DFT results

r²SCAN+rVV10 gives half-Heusler TaFeSb a magnetic moment per atom of 0.00 Bohr magnetons per atom.

DFT-r2SCAN predicts that BaPtTeO6 in P312 (at 600 K) has a cutoff frequency for 50% of the phonon heat transport of 67 cm⁻¹ and a cutoff frequency for 90% of the phonon heat transport of 201 cm⁻¹.